Simulation summary

Mg3SeS2 in P-3m1, trigonal, temperature: 600, bands: hse06, carriers: holes, doping: 19; r²SCAN's bands fitted to HSE06's (without spin-orbit coupling); HSE06 band gap of the band structure used 2.94 eV